Computed values

Q: What does G0W0 from r²SCAN, with spin-orbit coupling where it matters, averaged at 300 K, over all directions give for monoclinic AlGa<sub>7</sub>Sb<sub>4</sub>As<sub>4</sub> (P2, no. 3)?
A: The average hole effective mass (G0W0) is 0.36 mₑ.